DFT results

Calculations on Sn3PdLa2 (Pmm2, no. 25) with r2SCAN meta-GGA yield a La 5d electron count per atom (filled states) of 2.1, an occupied La 5d band center relative to the Fermi level of -2.16 eV, a La 4f electron count per atom (filled states) of 0.2, an occupied La 4f band center relative to the Fermi level of -1.57 eV, a Pd 4d electron count per atom (filled states) of 9.3 and an occupied Pd 4d band center relative to the Fermi level of -3.25 eV.